formula; symmetry; method; result
rutile-type tungsten dioxide; -; rMS-RPBEl; "cell volume V 67.27 Å³; number of atoms in the cell 6"
BaCoSn3; I4mm; SevenNet-l3i5 (machine-learned potential); "unit cell volume (10 atoms) 261.6 Å³; volume per atom 26.16 Å³"
WMoO6; P2_1; DFT (PBE); "volume of the unit cell 226.5 Å³; number of formula units Z 2; volume per atom 14.16 Å³"
Ta3VW4; P4/mmm; DFT (PBEsol); "unit cell volume 127.6 Å³; number of atoms in the cell 8; volume per atom 15.95 Å³"
ZnP2Te; R3m; SCAN+rVV10; cell volume (hexagonal axes, Z = 3) 257.5 Å³
A15 trimolybdenum silicide; -; DFT (PBE); volume of the conventional unit cell (Z = 2) 118.1 Å³
TiMo3; Cmmm; PET-OMAD-S (machine-learned potential); "cell volume 122.8 Å³; number of atoms in the cell 8"
NiAs-type SnCu; P63/mmc; DFT (PBEsol); volume of the unit cell (Z = 2) 73.14 Å³